calcium bismuth oxide CaBiO3 (No. 14)
functional: r²SCAN
cell volume V: 289.1 Å³
number of atoms in the cell: 20

Bi2CmTiNbO9 (No. 4)
functional: r²SCAN
cell volume V: 371.3 Å³
number of atoms in the cell: 28